DFT results

compound  space group  method  result
indium tin telluride (In<sub>4</sub>SnTe<sub>7</sub>)  #31  r2SCAN+rVV10  average Bader volume of In 24.0 Å³; average Bader volume of Sn 37.1 Å³; average Bader volume of Te 44.7 Å³
iridium palladium germanide (IrPd<sub>3</sub>Ge<sub>4</sub>)  #6  r2SCAN meta-GGA  average Bader volume of Ir 19.1 Å³; average Bader volume of Pd 16.8 Å³; average Bader volume of Ge 14.5 Å³
intermetallic V<sub>6</sub>FeSn  #200  r2SCAN meta-GGA  average Bader volume of V 12.3 Å³; average Bader volume of Fe 16.2 Å³; average Bader volume of Sn 21.2 Å³
intermetallic Pt<sub>6</sub>AuZn  #123  r2SCAN meta-GGA  average Bader volume of Pt 16.2 Å³; average Bader volume of Au 15.5 Å³; average Bader volume of Zn 9.6 Å³
ε-Cu<sub>15</sub>Si<sub>4</sub>  -  r2SCAN meta-GGA  average Bader volume of Cu 11.4 Å³; average Bader volume of Si 12.9 Å³
intermetallic BaLaPt<sub>2</sub>  #166  r2SCAN meta-GGA  average Bader volume of Ba 26.7 Å³; average Bader volume of La 21.8 Å³; average Bader volume of Pt 35.0 Å³
titanium diselenide (TiSe<sub>2</sub>)  #166  r2SCAN+rVV10  average Bader volume of Ti 9.5 Å³; average Bader volume of Se 31.6 Å³
intermetallic Mg<sub>6</sub>RhPd<sub>5</sub>  #65  r2SCAN meta-GGA  average Bader volume of Mg 5.4 Å³; average Bader volume of Rh 26.3 Å³; average Bader volume of Pd 25.3 Å³
Sc4Rh2CuZn  R-3m  r2SCAN meta-GGA  average Bader volume of Sc 10.9 Å³; average Bader volume of Rh 26.8 Å³; average Bader volume of Cu 19.6 Å³; average Bader volume of Zn 20.0 Å³
BrEuO<sub>3</sub>Te  #62  r2SCAN meta-GGA  average Bader volume of Eu 15.9 Å³; average Bader volume of Te 21.0 Å³; average Bader volume of Br 39.5 Å³; average Bader volume of O 17.0 Å³
intermetallic Cu<sub>2</sub>Au<sub>2</sub>Sn  #127  r2SCAN meta-GGA  average Bader volume of Cu 12.0 Å³; average Bader volume of Au 19.8 Å³; average Bader volume of Sn 20.1 Å³
AtCl<sub>4</sub>Cs<sub>5</sub>  #87  r2SCAN+rVV10  average Bader volume of Cs 40.9 Å³; average Bader volume of At 63.4 Å³; average Bader volume of Cl 41.5 Å³
cesium rubidium lead chloride (Cs<sub>2</sub>RbPb<sub>2</sub>Cl<sub>7</sub>)  #139  r2SCAN+rVV10  average Bader volume of Cs 41.4 Å³; average Bader volume of Rb 33.6 Å³; average Bader volume of Pb 22.6 Å³; average Bader volume of Cl 37.0 Å³
intermetallic ZrCuIn  #216  r2SCAN meta-GGA  average Bader volume of Zr 16.3 Å³; average Bader volume of Cu 18.9 Å³; average Bader volume of In 24.4 Å³
Ge<sub>4</sub>N<sub>3</sub>Sc<sub>10</sub>  #139  r2SCAN meta-GGA  average Bader volume of Sc 11.5 Å³; average Bader volume of Ge 34.3 Å³; average Bader volume of N 13.6 Å³
thallium cerium hafnium sulfide (Tl<sub>3</sub>Ce<sub>3</sub>HfS<sub>8</sub>)  #166  r2SCAN+rVV10  average Bader volume of Tl 31.2 Å³; average Bader volume of Ce 20.6 Å³; average Bader volume of Hf 12.6 Å³; average Bader volume of S 30.9 Å³
intermetallic Ag<sub>6</sub>Au<sub>5</sub>In  #71  r2SCAN meta-GGA  average Bader volume of Ag 16.3 Å³; average Bader volume of Au 19.5 Å³; average Bader volume of In 16.8 Å³
intermetallic Ca<sub>2</sub>Pd<sub>3</sub>Al<sub>9</sub>  #15  r2SCAN meta-GGA  average Bader volume of Ca 13.2 Å³; average Bader volume of Pd 32.7 Å³; average Bader volume of Al 12.8 Å³
Fe5Sn  C2/m  r2SCAN meta-GGA  average Bader volume of Fe 12.3 Å³; average Bader volume of Sn 17.1 Å³
Sr2PdAmO6  P21/c  r2SCAN meta-GGA  average Bader volume of Sr 16.4 Å³; average Bader volume of Pd 11.1 Å³; average Bader volume of Am 14.9 Å³; average Bader volume of O 13.2 Å³
Y3Pt2Si4  C2/m  r2SCAN meta-GGA  average Bader volume of Y 15.1 Å³; average Bader volume of Pt 28.2 Å³; average Bader volume of Si 18.9 Å³
strontium iridium nitride (Sr<sub>2</sub>IrN)  #123  r2SCAN+rVV10  average Bader volume of Sr 25.8 Å³; average Bader volume of Ir 40.0 Å³; average Bader volume of N 12.3 Å³
cesium yttrium scandium selenide (Cs<sub>3</sub>YSc<sub>2</sub>Se<sub>6</sub>)  #12  r2SCAN+rVV10  average Bader volume of Cs 35.3 Å³; average Bader volume of Y 15.2 Å³; average Bader volume of Sc 11.1 Å³; average Bader volume of Se 35.7 Å³
O<sub>6</sub>SbSr<sub>2</sub>Zn  #87  r2SCAN meta-GGA  average Bader volume of Sr 16.0 Å³; average Bader volume of Zn 7.9 Å³; average Bader volume of Sb 8.6 Å³; average Bader volume of O 13.1 Å³
Cu4Au4Sn  I4/m  r2SCAN meta-GGA  average Bader volume of Cu 11.6 Å³; average Bader volume of Au 19.3 Å³; average Bader volume of Sn 18.5 Å³
intermetallic Sc<sub>3</sub>Ir<sub>2</sub>  #164  r2SCAN meta-GGA  average Bader volume of Sc 11.4 Å³; average Bader volume of Ir 31.6 Å³
RbAuO  I4/mmm  r2SCAN meta-GGA  average Bader volume of Rb 26.5 Å³; average Bader volume of Au 29.9 Å³; average Bader volume of O 14.2 Å³
cesium gadolinium beryllium fluoride (CsGdBeF<sub>6</sub>)  #11  r2SCAN meta-GGA  average Bader volume of Cs 33.0 Å³; average Bader volume of Gd 13.7 Å³; average Bader volume of Be 1.3 Å³; average Bader volume of F 14.7 Å³
C<sub>12</sub>H<sub>9</sub>BrClN<sub>3</sub>O<sub>4</sub>  #2  r2SCAN+rVV10  average Bader volume of C 9.6 Å³; average Bader volume of H 4.5 Å³; average Bader volume of O 17.0 Å³; average Bader volume of N 12.6 Å³; average Bader volume of Br 34.5 Å³; average Bader volume of Cl 29.9 Å³
copper(I) sulfate (Cu<sub>2</sub>SO<sub>4</sub>)  #15  r2SCAN meta-GGA  average Bader volume of Cu 14.8 Å³; average Bader volume of S 3.5 Å³; average Bader volume of O 14.3 Å³
sodium calcium cerium chloride (NaCaCeCl<sub>6</sub>)  #163  r2SCAN+U  average Bader volume of Na 10.2 Å³; average Bader volume of Ca 13.2 Å³; average Bader volume of Ce 20.2 Å³; average Bader volume of Cl 36.1 Å³
strontium vanadium cobalt arsenide (SrVCoAs<sub>2</sub>)  #119  r2SCAN meta-GGA  average Bader volume of Sr 19.4 Å³; average Bader volume of V 11.5 Å³; average Bader volume of Co 14.4 Å³; average Bader volume of As 27.4 Å³